{"compound": "SrSiN2", "space_group": "I-42d, #122", "method": "DFT (PBEsol)", "electron effective mass [m_e]": 1.03}
{"compound": "KHI2", "space_group": "R-3m, #166", "method": "DFT-LDA", "electron effective mass [m_e]": 0.39}